Computed values

half-Heusler FeZrTe
functional: r2SCAN meta-GGA
highest polar longitudinal optical phonon frequency: 318 cm-1

ZnFeGaO4 (Imma)
functional: r2SCAN+U and HSE06
highest polar longitudinal optical phonon frequency: 665 cm-1

β-Al2Te3 (P21/c, No. 14)
functional: r2SCAN and r2SCAN+rVV10
highest polar longitudinal optical phonon frequency: 391 cm-1

La2Si2O7 (P1, No. 1)
functional: r2SCAN meta-GGA
highest polar longitudinal optical phonon frequency: 1060 cm-1